First-principles data

Formula, Space group, System, Theory, Remark, Result
trigonal Sn₃Cu₇Ni₂, No. 156, -, vdW-DF-cx, doubtful: it includes the strain energy of another functional's geometry, E_f -0.04 eV per atom
orthorhombic In₂Zr₅Sc, No. 55, -, r2SCAN, -, E_f -0.29 eV per atom
monoclinic Ru₂Sc₅, No. 15, -, r2SCAN, -, "ε″ (interband, 3 eV) 18; ε″ (interband, 5 eV) 7.4"
orthorhombic LiCs₂HSe, No. 38, -, r2SCAN+rVV10, -, energy above hull (E_hull) 65 meV/atom; E_coh 2.56 eV per atom; mass density 3.69 g cm⁻³
Hg2Zn2TeS3, C2, -, "AMSET without the carriers' screening of phonons (r2SCAN's bands fitted to HSE06's, with spin-orbit coupling)", -, "AMSET hole drift mobility at T = 600 K 12 cm²/Vs; peak thermoelectric power factor (PF) for holes calculated with AMSET at 600 K 7.5 μW/(cm K²); AMSET-predicted Seebeck coefficient α at nh = 10¹⁹ cm⁻³ and T = 600 K 351 μV K⁻¹; figure of merit zT at 600 K and optimal hole doping, using an assumed value of κl 0.28; μh (AMSET, 600 K, second-best axis) 10 cm²/Vs; intrinsic hole–polar-phonon scattering rate at 600 K 218.1 per ps"
orthorhombic AuSr₂F₆, No. 64, -, r2SCAN, -, elastic stiffness C44 29.3 GPa; elastic stiffness C55 26.7 GPa; elastic stiffness C66 27.0 GPa
Mg4InSn3, Pmmm, -, r2SCAN, "metallic, and in good metals electrons carry most of the heat", Pugh's ratio B/G 3.78; longitudinal sound velocity vL 3.65 km s⁻¹; shear-wave speed cs 1.61 km s⁻¹; mean acoustic wave velocity 1.82 km s⁻¹; T_Debye 190 K; minimum lattice thermal conductivity 0.47 W/(m·K)
monoclinic Ba₂RbP₅O₁₅, No. 7, -, HSE06, -, calculated minimum direct band gap 7.18 eV; calculated fundamental gap including spin–orbit effects 7.14 eV
rhombohedral Sm₃CeRb₃Se₈, No. 166, -, r2SCAN+rVV10, -, E_f -1.98 eV per atom
triclinic MnBaGe₂Cl₈, No. 2, -, r2SCAN+U+rVV10, -, m(Mn) 4.44 μB
hexagonal La₃NaGeS₇, No. 173, -, r2SCAN + spin-orbit coupling, -, SOC-induced split-off energy of the valence band 0.14 eV; spin splitting of the valence band 0.00 meV; α (VB spin splitting) 0.06 eV Å; spin-orbit-induced spin splitting in the conduction band 0.00 meV
IrAsS4, C2/m, holes, HSE06 + spin-orbit coupling, -, (S²σ/τ)_max at T = 300 K 44 ×10¹⁰ W/(m K² s); (S²σ/τ)_max at T = 600 K 83 ×10¹⁰ W/(m K² s); (S²σ/τ)_max at T = 900 K 100 ×10¹⁰ W/(m K² s)
Hf4CoGe, I422, -, r2SCAN, -, mean net atomic charge of Hf from Bader analysis 0.82 e; mean net atomic charge of Co from Bader analysis -1.46 e; mean net atomic charge of Ge from Bader analysis -1.83 e
hexagonal SnGaEu, No. 194, -, r2SCAN, "metallic, and in good metals electrons carry most of the heat", Pugh's ratio B/G 1.43; longitudinal sound velocity vL 3.57 km s⁻¹; shear-wave speed cs 2.15 km s⁻¹; mean acoustic wave velocity 2.38 km s⁻¹; T_Debye 236 K; minimum lattice thermal conductivity 0.49 W/(m·K)
hexagonal MoIn₂S₂, No. 194, -, vdW-DF-cx, -, net spin moment 0.00 Bohr magnetons per atom
orthorhombic AlGaO₃, No. 33, interstitial gallium, r2SCAN with HSE06 band edges, -, trap level Et − Ev (+/0) 5.26 eV; trap depth Ec − Et (+/0) 0.02 eV
a-Ga₈Sb₁₈Te₇₄, -, -, r2SCAN with HSE06's shift, a learned potential made the glass, index of refraction at 1550 nm 4.762
orthorhombic Ag₂Au₆CaSr₃, No. 22, at a pressure of 0.5 GPa, r2SCAN, -, maximum first-shell bond length around calcium 3.334 Å; dilatation ΔV/V -0.957 %
triclinic RaFe₂P₂O₈, No. 2, -, r2SCAN+U shifted to the HSE06 gap, -, static refractive index n(0) 1.76; optical permittivity ε_opt 3.11; index of refraction at 589 nm 1.79; optical birefringence (λ → ∞) 0.025; birefringence value (Δn) at λ = 589 nm 0.031; Abbe number Vd 42
LaCu₂(0001) (P6/mmm) on a Ta₂O₅(100) (C2/c) substrate, -, -, r2SCAN+rVV10, this method failed a lab check: work of separation, W_sep 1.71 J/m^2
tetragonal Ni₂Ca₂GeSi, No. 99, -, r2SCAN, -, mean net atomic charge of Ca from Bader analysis 1.33 e; mean net atomic charge of Ni from Bader analysis -0.48 e; mean net atomic charge of Ge from Bader analysis -0.96 e; mean net atomic charge of Si from Bader analysis -0.73 e
orthorhombic Zr₄SiC₂, No. 63, -, r2SCAN, -, bulk modulus K 168 GPa
triclinic Np₂TlBr₈, No. 2, -, r2SCAN+U, -, 4p orbital population per Br atom (occupied states) 5.3; centroid of the occupied Br 4p PDOS (EF = 0) -2.06 eV
MgPt2Zn2Ga2, R-3m, -, PET-MAD-S 1.6 (machine-learned potential), -, cell volume per atom 15.9 Å^3/atom